Computed values

With r²SCAN, we obtain for NbO2 (I4_1/a, No. 88) a vibrational free energy at 50 K of 68 meV atom⁻¹, a vibrational free energy at 100 K of 67 meV atom⁻¹, a vibrational free energy at 200 K of 59 meV atom⁻¹, a vibrational free energy at 298 K of 45 meV atom⁻¹, a vibrational free energy at 600 K of -36 meV atom⁻¹ and a vibrational free energy at 1000 K of -199 meV atom⁻¹.
With r2SCAN+rVV10, we obtain for orthorhombic GdTiO3 a bulk elastic modulus of 199 GPa.
Calculations on TiTaReOs (R-3m) with Meep, on r2SCAN yield a wire-grid ER (365 nm) of 45.7 dB and a WGP transmittance T at λ = 365 nm of 61 %.
With r²SCAN, we obtain for the trinickel boride/Cd2SeTe (001) metal-semiconductor junction an interfacial energy γ of 1.64 J/m^2.
Calculations on CsPdSe (C2/m, No. 12) with r²SCAN yield a G of 8 GPa and an E-modulus of 20 GPa.
Calculations on La2Cu7Al (P-4m2, No. 115) with r²SCAN yield an electric field gradient Vzz at La of -1.88 ×10²¹ V/m², a (Vxx − Vyy)/Vzz at the La site of 0.70, a size of the La NMR quadrupolar coupling CQ of 9.36 MHz, a highest-frequency La NQR line of 1.90 MHz, an electric field gradient Vzz at Al of -1.14 ×10²¹ V/m² and a (Vxx − Vyy)/Vzz at the Al site of 0.00.
With r²SCAN, we obtain for BaPdSi2 (Cmcm, No. 63) an average Ba Bader charge of 1.23 e, an average Pd Bader charge of -0.91 e and an average Si Bader charge of -0.16 e.
With r²SCAN, we obtain for Ca2Cu2Ag (C2/c) an unscreened free-carrier plasma energy ħω_p of 3.92 eV, an unscreened plasma energy (minimum over polarisation directions) of 3.71 eV, an energy of the lowest-lying plasmon of 8.65 eV, a −Re(ε)/Im(ε) at a wavelength of 633 nm of 1.1, a solar absorptance of an opaque sample of 28 % and a daylight transmittance of a 10 nm film of 44 %.
With r2SCAN+rVV10, we obtain for BiSbAs (C2/m, No. 12) a DOS at the Fermi level of 0.11 per eV per atom.
With r²SCAN, we obtain for BaSr2CuF8 (P-1, No. 2) a magnetization of 0.059 T.
Calculations on Sc4Sn2N (I4/mmm, No. 139) with r²SCAN yield a magnetization of 0.050 T and a P(EF) of 40 %.
With HSE, we obtain for LiAl4InS4Se4 (P-42m) an average volume per atom of 23.5 Å3/atom.
Calculations on Na2NpPuN4 (P2/m, No. 10) with r²SCAN yield a Np–N nearest-neighbor distance of 2.13 angstrom, a Pu–N nearest-neighbor distance of 2.32 angstrom and a Na–N nearest-neighbor distance of 2.60 angstrom.
Calculations on Sr3WO6 (C2/m, No. 12) with r²SCAN yield an energy above the ground-state hull of 25 meV atom⁻¹, an E_coh of 6.01 eV/atom, a ρ of 6.06 g/cc and a SOC-corrected formation energy of -2.963 eV/atom.
With HSE06 + spin-orbit coupling, we obtain for an In0.1875Ga0.8125As0.6875P0.3125/Ga0.625In0.375P heterostructure, (001) orientation, at the in-plane lattice constant of Ga0.625In0.375P an Ec(In0.375Ga0.625P) - Ec(In0.1875Ga0.8125As0.6875P0.3125) of 0.226 eV, an Ev(In0.1875Ga0.8125As0.6875P0.3125) - Ev(In0.375Ga0.625P) of 0.413 eV, a calculated bandgap of In0.1875Ga0.8125As0.6875P0.3125 of 1.418 eV and a calculated bandgap of Ga0.625In0.375P of 2.057 eV.
Calculations on LiLa3SnS7 (P6_3, No. 173) with r²SCAN yield an electron band mass of 1.40 mₑ.
With HSE, we obtain for RbLiUCl6 (P-31c) a calculated band gap Eg of 3.31 eV.
Calculations on the (1110) MgHg2Cd2Te5 surface (I-4m2, No. 119) (outermost layer MgHg2Cd2Te5, subsurface MgHg2Cd2Te5) with r2SCAN+rVV10 yield a shift of the outer Te atoms toward the vacuum, relative to the slab midplane of 0.23 angstrom, a shift of the outer Cd atoms toward the vacuum, relative to the slab midplane of -0.60 angstrom, a shift of the outer Hg atoms toward the vacuum, relative to the slab midplane of -0.62 angstrom and a shift of the outer Mg atoms toward the vacuum, relative to the slab midplane of -0.56 angstrom.
With MACE-MPA-0+D3(BJ) (machine-learned potential), we obtain for CsI2 (C2/m, No. 12) a lowest Γ-point phonon frequency excluding acoustic modes (imaginary reported as negative) of 18.32 cm-1.
With r²SCAN, we obtain for Al and W on each other's sites in WPt9Al2 (P4/mmm) (charge: 0) an energy cost of swapping two nearby atoms of -0.03 eV.
With r²SCAN, we obtain for MgAu2In (Fm-3m, No. 225) an Au 5d PDOS at EF (states/eV/Au atom) of 0.058, an In 5s PDOS at EF (states/eV/In atom) of 0.10 and an In 5p PDOS at EF (states/eV/In atom) of 0.39.
Calculations on Pt3Cu4 (R3m, No. 160) with optPBE-vdW (remark: doubtful: it includes the strain energy of another functional's geometry) yield an E_f of -0.07 eV/atom.
Calculations on Ir3Si (P4/mmm, No. 123) with HSE yield a lowest Γ-point phonon frequency excluding acoustic modes (imaginary reported as negative) of 35.86 cm-1.
With DFT-LDA, we obtain for LiKMoO4 (I-4, No. 82) a lowest Γ-point phonon frequency excluding acoustic modes (imaginary reported as negative) of 62.78 cm-1.